Simulation summary

Within r2SCAN, Ta3Ir4Al [P4/mmm] (remark: metallic, and in good metals electrons carry most of the heat) is found to have a bulk/shear modulus ratio of 2.22, a longitudinal sound velocity of 5.01 km/s, a speed of sound (transverse waves) of 2.66 km/s, an average sound velocity of 2.97 km/s, a Debye temperature θD of 357 K and a κ_min of 0.93 W m-1 K-1. Cs2P2Se6Zn [P-1] was studied in r2SCAN+rVV10, where its bulk/shear modulus ratio equals 2.41, its longitudinal sound velocity equals 2.55 km/s, its speed of sound (transverse waves) equals 1.32 km/s, its average sound velocity equals 1.47 km/s, its Debye temperature θD equals 141 K and its κ_min equals 0.30 W m-1 K-1. Ba2OSc2Si2 [I4/mmm] was studied in r2SCAN+rVV10 (remark: metallic, and in good metals electrons carry most of the heat), where its bulk/shear modulus ratio equals 1.30, its longitudinal sound velocity equals 4.63 km/s, its speed of sound (transverse waves) equals 2.85 km/s, its average sound velocity equals 3.14 km/s, its Debye temperature θD equals 323 K and its κ_min equals 0.69 W m-1 K-1. HgK2Se4Sn [I-42m] was studied in r2SCAN+rVV10, where its bulk/shear modulus ratio equals 1.71, its longitudinal sound velocity equals 2.95 km/s, its speed of sound (transverse waves) equals 1.69 km/s, its average sound velocity equals 1.88 km/s, its Debye temperature θD equals 184 K and its κ_min equals 0.38 W m-1 K-1. C10H10CoI [Cmcm] was studied in r2SCAN+rVV10, where its bulk/shear modulus ratio equals 1.82, its longitudinal sound velocity equals 2.92 km/s, its speed of sound (transverse waves) equals 1.64 km/s, its average sound velocity equals 1.83 km/s, its Debye temperature θD equals 247 K and its κ_min equals 0.71 W m-1 K-1. Within r2SCAN, GaInSi2Sr3 [Imm2] (remark: metallic, and in good metals electrons carry most of the heat) is found to have a bulk/shear modulus ratio of 1.37, a longitudinal sound velocity of 4.60 km/s, a speed of sound (transverse waves) of 2.80 km/s, an average sound velocity of 3.09 km/s, a Debye temperature θD of 301 K and a κ_min of 0.61 W m-1 K-1. Within r2SCAN, MgP2Pd5 [Immm] (remark: metallic, and in good metals electrons carry most of the heat) is found to have a bulk/shear modulus ratio of 5.03, a longitudinal sound velocity of 4.44 km/s, a speed of sound (transverse waves) of 1.76 km/s, an average sound velocity of 1.99 km/s, a Debye temperature θD of 237 K and a κ_min of 0.70 W m-1 K-1. AsCu3S2Se2 [C2] was studied in r2SCAN, where its bulk/shear modulus ratio equals 2.42, its longitudinal sound velocity equals 4.73 km/s, its speed of sound (transverse waves) equals 2.44 km/s, its average sound velocity equals 2.73 km/s, its Debye temperature θD equals 301 K and its κ_min equals 0.73 W m-1 K-1. Within r2SCAN+U, HfMgO6V2 [P1] is found to have a bulk/shear modulus ratio of 2.17, a longitudinal sound velocity of 7.06 km/s, a speed of sound (transverse waves) of 3.77 km/s, an average sound velocity of 4.21 km/s, a Debye temperature θD of 568 K and a κ_min of 1.7 W m-1 K-1. Within r2SCAN, La3NiRh2InSn2 [Amm2] (remark: metallic, and in good metals electrons carry most of the heat) is found to have a bulk/shear modulus ratio of 2.57, a longitudinal sound velocity of 4.07 km/s, a speed of sound (transverse waves) of 2.06 km/s, an average sound velocity of 2.31 km/s, a Debye temperature θD of 243 K and a κ_min of 0.57 W m-1 K-1. Within r2SCAN, Nb5Si2As [I4/mcm] (remark: metallic, and in good metals electrons carry most of the heat) is found to have a bulk/shear modulus ratio of 1.66, a longitudinal sound velocity of 6.90 km/s, a speed of sound (transverse waves) of 3.99 km/s, an average sound velocity of 4.43 km/s, a Debye temperature θD of 521 K and a κ_min of 1.3 W m-1 K-1. Sc2Ni2Ga [C2/c] was studied in r2SCAN (remark: metallic, and in good metals electrons carry most of the heat), where its bulk/shear modulus ratio equals 2.78, its longitudinal sound velocity equals 5.44 km/s, its speed of sound (transverse waves) equals 2.68 km/s, its average sound velocity equals 3.01 km/s, its Debye temperature θD equals 358 K and its κ_min equals 0.96 W m-1 K-1. Within r2SCAN, Ti5Si [R32] (remark: metallic, and in good metals electrons carry most of the heat) is found to have a bulk/shear modulus ratio of 2.49, a longitudinal sound velocity of 6.57 km/s, a speed of sound (transverse waves) of 3.36 km/s, an average sound velocity of 3.77 km/s, a Debye temperature θD of 444 K and a κ_min of 1.2 W m-1 K-1. Ba3Si2B6O16 [P-1] was studied in r2SCAN, where its bulk/shear modulus ratio equals 1.71, its longitudinal sound velocity equals 6.04 km/s, its speed of sound (transverse waves) equals 3.46 km/s, its average sound velocity equals 3.85 km/s, its Debye temperature θD equals 507 K and its κ_min equals 1.4 W m-1 K-1. CaHgNaSb [F-43m] was studied in r2SCAN+rVV10, where its bulk/shear modulus ratio equals 1.48, its longitudinal sound velocity equals 3.37 km/s, its speed of sound (transverse waves) equals 2.01 km/s, its average sound velocity equals 2.23 km/s, its Debye temperature θD equals 222 K and its κ_min equals 0.46 W m-1 K-1. Within r2SCAN, BLa2Pt6Zn [R-3m] (remark: metallic, and in good metals electrons carry most of the heat) is found to have a bulk/shear modulus ratio of 2.80, a longitudinal sound velocity of 4.03 km/s, a speed of sound (transverse waves) of 1.98 km/s, an average sound velocity of 2.23 km/s, a Debye temperature θD of 251 K and a κ_min of 0.64 W m-1 K-1.